r2SCAN run on HfNbCoSi2 (C2/m) finished: V_zz at the Hf nucleus = 6.19 ×10²¹ V/m², Hf-site field-gradient asymmetry parameter = 0.82, magnitude of e²qQ/h at the Hf site = 504 MHz, highest NQR transition frequency for Hf = 100 MHz, V_zz at the Nb nucleus = -5.86 ×10²¹ V/m², Nb-site field-gradient asymmetry parameter = 0.94